Simulation summary

We ran r2SCAN+rVV10 and PBEsol+U on Ba₃V₂Se₃S₄ (space group P6₃, #173) and found that its highest LO frequency of the IR-active modes is 498 cm⁻¹.
When La4MnOS6 (space group P63mc) is calculated with r2SCAN and HSE06, the highest LO frequency of the IR-active modes is 405 cm⁻¹.
When Bi₃O₄Br (space group Pnna, #52) is calculated with r²SCAN, the highest LO frequency of the IR-active modes is 630 cm⁻¹.
When FeZrTe (space group F-43m) is calculated with r²SCAN, the highest LO frequency of the IR-active modes is 318 cm⁻¹.